Computed values

Calculations on NiCoFe2 (100) in P2/m with r²SCAN yield a workfunction of 4.81 eV.
With r²SCAN, we obtain for RhCoMn2 in Immm a density ρ of 8.61 g/cm^3, a signed distance to the hull of all other phases (positive above) of 43 meV per atom, an atomisation energy per atom of 4.42 eV/atom and a density of states at the Fermi energy of 0.47 per eV per atom.
With r²SCAN, we obtain for Mo2Ta5 in C2/m an elastic stiffness constant C44 of 59.0 GPa, an elastic stiffness constant C55 of 86.6 GPa, an elastic stiffness constant C66 of 75.0 GPa, an elastic stiffness constant C15 of 2.4 GPa, an elastic stiffness constant C25 of -0.9 GPa and an elastic stiffness constant C35 of 10.8 GPa.
With HSE06, we obtain for Cs3Tl2GaO6 in C2/m (-0.75% biaxial strain in the (010) plane) a calculated bandgap energy of 2.39 eV.
Calculations on AlMo3V4 in P4/mmm with r²SCAN yield a minimum V–Mo interatomic distance of 2.62 Å and a minimum V–Al interatomic distance of 2.68 Å.
With r2SCAN with HSE06 band edges, we obtain for Ge vacancy in Ge3O4 in P42/mbc (site 8h at 0.15 0.17 0, in the growth that favours it most) (remark: further charges may be stable) an energy of formation for net charge -2 with the electron chemical potential at the VBM of 3.99 eV.
Calculations on electrons in TmCsS2 in R-3m with HSE06 yield a maximum power factor divided by relaxation time at room temperature of 11 ×10¹⁰ W/(m K² s), a maximum power factor divided by relaxation time at 600 K of 30 ×10¹⁰ W/(m K² s) and a maximum power factor divided by relaxation time at 900 K of 55 ×10¹⁰ W/(m K² s).
With vdW-DF2, we obtain for Pb2Ag4S2Te3Se in P1 a DOS near E_F (about ±0.4 eV) of 0.792 states/eV per atom.